First-principles data

Calculations on CrNdO4 (I41/amd) with r2SCAN+U yield a largest spin moment within a sphere without 4f moments of 0.75 μB.
With r2SCAN+U, we obtain for Ga-1212 (GaCu2PrSr2O7) a largest spin moment within a sphere without 4f moments of 0.60 μB, a mean spin splitting in the top 1 eV of filled states of 0.007 eV, a mean spin splitting in the bottom 1 eV of empty states of 0.002 eV and a best other order less best altermagnet of 0.0 meV per magnetic atom.
With r²SCAN, we obtain for DyCo4B4 (P42/nmc) a largest spin moment within a sphere without 4f moments of 0.78 μB and a best other order less best altermagnet of -32 meV per magnetic atom.